Simulation summary

Calculations on FeGe(BO3)2 (P-1) with r2SCAN+U yield a constant-volume specific heat (Cv, 298 K) of 0.612 J g⁻¹ K⁻¹.
Calculations on NdNaO$_2$ (I4$_1$/amd, No. 141) with DFT (r2SCAN) yield a constant-volume specific heat (Cv, 298 K) of 0.433 J g⁻¹ K⁻¹.
Calculations on WLuO$_4$Cl (P-1, No. 2) with DFT (r2SCAN) yield a constant-volume specific heat (Cv, 298 K) of 0.299 J g⁻¹ K⁻¹.
With DFT (r2SCAN), we obtain for Ba3Sc2F12 (P4/mbm) a constant-volume specific heat (Cv, 298 K) of 0.507 J g⁻¹ K⁻¹.
Calculations on monoclinic Cu$_2$SiS$_3$ with DFT (r2SCAN) yield a constant-volume specific heat (Cv, 298 K) of 0.520 J g⁻¹ K⁻¹.
With DFT (r2SCAN), we obtain for BaSr5O6 (C2/m) a constant-volume specific heat (Cv, 298 K) of 0.404 J g⁻¹ K⁻¹.
With DFT (r2SCAN), we obtain for Sr3(BO3)P (P63/mmc) a constant-volume specific heat (Cv, 298 K) of 0.440 J g⁻¹ K⁻¹.
With DFT (r2SCAN), we obtain for GaScS$_3$ (Pnma, No. 62) a constant-volume specific heat (Cv, 298 K) of 0.527 J g⁻¹ K⁻¹.